Compound & Space group & Functional & Result \\
\hline
Si₄GeSn₃ & P2 & DFT (r2SCAN) & unit cell volume 204.2 Å³; number of formula units Z 1 \\
wurtzite CdS & P63mc & DFT (PBE) & cell volume (Z = 2) 104.7 Å³ \\
Co₄NiPtGa₆ & I4/mmm & DFT (r2SCAN) & volume of the unit cell (24 atoms) 292.2 Å³; volume per atom 12.18 Å³ \\
La2BiFeO6 & R-3 & MACE-MPA-0 (machine-learned potential) & cell volume V (hexagonal axes, Z = 3) 445.6 Å³; volume per atom 14.85 Å³ \\
C₂Si & P3m1 & GFN1-xTB (tight binding) & unit cell volume 55.93 Å³; number of formula units Z 2; volume per atom 9.321 Å³ \\
Ta₄Os₂B₃ & Cmcm & DFT (PBE) & unit cell volume (36 atoms) 460.8 Å³; volume per atom 12.80 Å³ \\
Mn₇Ir₅ & Pmmm & DFT (r2SCAN) & volume of the conventional unit cell 165.0 Å³; number of atoms in the cell 12; volume per atom 13.75 Å³ \\
MgZrAuZn & F-43m & DFT (r2SCAN) & conventional cell volume (Z = 4) 289.6 Å³ \\
CaAg₂ & Imma & DFT (r2SCAN) & cell volume 276.1 Å³; number of atoms in the cell 12 \\
Ca₃Ga₃SbSi₂O₁₄ & P321 & r2SCANh & unit cell volume 282.0 Å³; number of atoms in the cell 23 \\
ScZr₇Ru & R3 & DFT (r2SCAN) & unit cell volume (hexagonal axes, Z = 3) 595.9 Å³ \\
RbLaPdO₃ & C2/m & DFT (r2SCAN) & conventional cell volume (Z = 4) 406.6 Å³ \\